Computed values

| crystal | space group | case | theory | remark | result | expt. |
|---|---|---|---|---|---|---|
| Pnma K2SO4(100) on Fd-3m Si(110), fit 3 | - | - | r²SCAN+rVV10 | - | work of interfacial separation 0.207 J/m2; minimum interfacial distance 3.26 Å; interfacial dipole energy -0.725 eV | - |
| orthorhombic Al2Mn3B2 | Cmmm | no spin | HISS | - | density of electronic states g(E) within roughly 0.4 eV on either side of the Fermi level 0.294 states/eV per atom | - |
| orthorhombic Cs2TeS | Pnma | - | r²SCAN+rVV10 | - | formation energy -1.1 eV/atom | - |
| rhombohedral Bi2Te3 | R-3m | +3% uniaxial strain along [11-20], other dimensions held | rVV10 | - | lowest optical-branch frequency at the BZ center (negative for an imaginary mode) 34.65 cm⁻¹ | - |
| tetragonal GaInZr4 | P4/mcc | - | r2SCAN meta-GGA | - | plasma energy ħω_p 3.51 eV; rms Fermi velocity ⟨v_F²⟩^(1/2) 3.45 ×10⁵ m/s; product of resistivity and mean free path 14.8 ×10⁻¹⁶ Ω m²; ħω_p,min 3.03 eV; ħω_p (max) 4.32 eV; resistivity × MFP along the best axis 10.8 ×10⁻¹⁶ Ω m² | - |
| α-Li4ZnP2O8 | - | - | r2SCAN meta-GGA | - | m*_DOS (electrons) 0.63 m_0; conduction band effective density of states Nc at room temperature 1.3e+19 cm⁻³; energy difference between the first and second conduction bands 0.99 eV; effective mass of holes 9.2 m_0; effective hole mass for density of states calculations 12 m_0; valence band effective density of states Nv at room temperature 1.1e+21 cm⁻³ | - |
| CsK2NpCl6 | P21/c | - | r²SCAN+U | - | NN Np–Cl separation 2.75 Å; NN K–Cl separation 3.11 Å; NN Cs–Cl separation 3.39 Å | - |
| monoclinic GaTlSe2 | - | - | r²SCAN+rVV10 | - | energy above the convex hull 0.0 meV/atom; atomisation energy per atom 3.37 eV/atom; density 6.47 g/cc; ΔEf with SOC -0.633 eV/atom | density = 6.4 g/cm³ |
| Ca2(SO4)(OH)2 | C2/c | - | r2SCAN meta-GGA | - | NN H–O separation 0.97 Å; NN S–O separation 1.47 Å; NN Ca–O separation 2.31 Å | - |
| tetragonal Cd2Hg2Se3Te | P-4m2 | - | r2SCAN meta-GGA | without LO-TO splitting | ω_max(Γ) 175 cm⁻¹ | - |
| rhombohedral Co3NiO8 | R-3m | at 600 K | r²SCAN+U+rVV10 | - | wavenumber below which vibrational modes carry 50% of the heat current 129 cm⁻¹; wavenumber below which vibrational modes carry 90% of the heat current 306 cm⁻¹ | - |
| tetragonal Nb2TiSi2 | P4/mbm | - | r2SCAN meta-GGA | - | real permittivity ε′ at 633 nm -0.69; Im(ε) at 633 nm 22 | - |
| Au(111)/MgIn2S4(100) interface | - | - | r²SCAN+rVV10 | this method failed a lab check: work of separation | work of interfacial separation 0.978 J/m2 | - |
| tetragonal Ga2PdBaGe | I4mm | - | r2SCAN meta-GGA | - | mean atoms-in-molecules (AIM) charge on Ba 1.24 e; mean atoms-in-molecules (AIM) charge on Pd -0.88 e; mean atoms-in-molecules (AIM) charge on Ga 0.17 e; mean atoms-in-molecules (AIM) charge on Ge -0.71 e | - |
| Sb4S4I3Cl | Cm | - | r²SCAN+D3(BJ) | - | electron effective mass m* 0.44 m_0 | - |
| AgGeS2 | Pmn21 | - | r2SCAN meta-GGA | - | CIELAB lightness L* 60; a* value 3; CIELAB b* 4; metric chroma C*ab 5 | - |
| trigonal CuFe2Hf5 | P3m1 | - | r2SCAN meta-GGA | the magnetic order is undecided | magnetic moment 0.4 μB/atom | - |
| InAs(110)/UO3(110) heterojunction | - | - | r²SCAN+rVV10 with HSE06 band edges | - | valence band offset of InAs with respect to UO3 1.78 eV; conduction band offset of InAs with respect to UO3 -0.27 eV | - |
| tetragonal Al2Co2RhIrTi2 | P-4m2 | - | PET-OMat-S (machine-learned potential) | - | formation energy -0.8 eV/atom | - |
| tetragonal Al2Pd5Y | I4/mmm | - | r2SCAN meta-GGA | - | elastic constant C11 219 GPa; elastic constant C12 114 GPa; elastic constant C13 114 GPa; elastic constant C33 210 GPa; elastic constant C44 76.4 GPa; elastic constant C66 69.7 GPa | - |
| orthorhombic AuCs3Si4 | Pmmn | at 300 K | r2SCAN meta-GGA | - | median phonon MFP for thermal transport 11 nm; thermal-conductivity-weighted median phonon group velocity 1.3 km s⁻¹; median lifetime of the phonons responsible for heat conduction 7.6 ps | - |
| rhombohedral ZnRh3Ca2 | R-3m | +1% uniaxial strain along [0001] | WC | - | density of electronic states g(E) within roughly 0.2 eV on either side of the Fermi level 0.934 states/eV per atom | - |
| hexagonal MoAs | P-6m2 | - | HSEsol+SOC | - | theoretical band gap 0.0 eV | - |
| alpha-quartz GeO2 | - | Si_Ge-Al_Ge associate | HSE06 hybrid DFT | - | pair binding energy (Al_Ge[+] + Si_Ge[0] → (Al_Ge-Si_Ge)[+], positive = bound) 0.00 eV; pair binding energy (Al_Ge[0] + Si_Ge[0] → (Al_Ge-Si_Ge)[0], positive = bound) 0.07 eV; pair binding energy (Al_Ge[−] + Si_Ge[0] → (Al_Ge-Si_Ge)[−], positive = bound) 0.02 eV | - |